Simulation summary

- alpha-GeSe (space group Pnma): vdW-DF3-opt2 total spin moment per formula unit 0.00 μB
- Tl2Pd3Te4 (space group Fddd, orthorhombic): HSE06 magnetic moment 0.00 μB/formula unit
- rubidium selenide (space group P-62m, hexagonal): r2SCAN+rVV10 total magnetic moment 0.00 μB per formula unit
- Fe8Cd (space group I4/mmm, tetragonal): PBEsol (remark: another spin order may be lower) net moment 18.78 μB/formula unit